Calculated properties

Formula & Symmetry & Case & Theory & Remark & O vacancy migration barrier along the lowest-energy path (HSE06) [eV] \\
\hline
MgNiO$_2$ & I4/mmm & ion: O, by: vacancy, directions: 1 & HSE06 (on a learned potential's structures, which DFT didn't relax again where its forces were small, with any size correction from that potential's own relaxations, and in HSE06's lattice) & here with no correction for the supercell's size & 2.78 \\